Compound; Symmetry; Method; Result
Ga2W; P63/mmc; MACE-MPA-0 (machine-learned potential); "unit cell volume 197.0 Å³; number of formula units Z 4"
Au2BiSn; P-6m2; PBEsol; unit cell volume (4 atoms) 95.75 Å³
ordered ZnGe0.5Si0.5P2; I-4; HSE06; "unit cell volume 313.4 Å³; number of atoms in the cell 16; volume per atom 19.59 Å³"
Al3Cr8B; P422; HSE06; "unit cell volume 140.3 Å³; number of atoms in the cell 12; volume per atom 11.70 Å³"
Mn2OCl2; F222; r2SCAN; "unit cell volume 406.4 Å³; number of formula units Z 4; volume per atom 20.32 Å³"
Ga10Pt2ScY; Pmmm; LDA; "unit cell volume 239.0 Å³; number of formula units Z 1"
Mg2In; Immm; HSE06; "unit cell volume (6 atoms) 137.4 Å³; volume per atom 22.90 Å³"
HgNa2SiSe4; I-42m; PET-OMat-S (machine-learned potential); unit cell volume (16 atoms) 400.5 Å³
zinc-blende CuF; -; PBEsol; "unit cell volume 107.8 Å³; number of atoms in the cell 8"
Pt3Ni4Co2; C2/m; r2SCAN; unit cell volume (Z = 2) 222.8 Å³
NbPt2Pd6; C2/m; PBEsol; "unit cell volume 267.0 Å³; number of formula units Z 2"
CuPd3; Cmmm; EAM (force field); unit cell volume (8 atoms) 113.2 Å³
TlSe-type InTlSe2; -; LDA; "unit cell volume 416.6 Å³; number of formula units Z 4"
ReAgO4; Pmn21; r2SCAN; "unit cell volume (Z = 2) 187.7 Å³; volume per atom 15.64 Å³"
Nb2ZrSr3O9; P-3m1; SevenNet-l3i5 (machine-learned potential); "unit cell volume (Z = 1) 210.4 Å³; volume per atom 14.03 Å³"
NiTiSi4; Amm2; LDA; "unit cell volume 153.4 Å³; number of atoms in the cell 12"